First-principles data

HSE predicts that AgScTe₂ in R3m, no. 160 has a cell volume (hexagonal axes) of 351.9 Å³ and a number of formula units Z of 3.
r2SCAN+rVV10 gives Au₃SeF in P2₁/c, no. 14 a cell volume V of 1454 Å³ and a number of formula units Z of 16.
r²SCAN predicts that Sn₂NiCu₃Au₂ in Amm2, no. 38 has a volume of the conventional unit cell (16 atoms) of 250.8 Å³.
GGA-PBEsol predicts that Cu₂CrV₆Ti₆ in Fmmm, no. 69 has a unit cell volume (Z = 4) of 833.9 Å³.
MACE-MPA-0 (machine-learned potential) gives NbHfPb₂O₆ in P4/mmm, no. 123 a unit cell volume of 141.4 Å³ and a number of formula units Z of 1.
r2SCAN0 gives SnAl₂O₅ in Cmcm, no. 63 a unit cell volume of 342.7 Å³ and a number of formula units Z of 4.
PET-OMat-S (machine-learned potential) gives Pd₄TiMg₃ in P4/mmm, no. 123 a volume of the conventional unit cell of 129.8 Å³ and a number of atoms in the cell of 8.
r2SCAN+U predicts that Li3CrF6 in P21/c has a cell volume (20 atoms) of 192.2 Å³.